Computed values

Ba3V2O8 (R-3m) / a photodiode's simulation (drift-diffusion, with HSE06's gap and AMSET on r²SCAN's bands) / bandwidth-efficiency product: 0.00 GHz / quantum efficiency at 248 nm: 0.00 %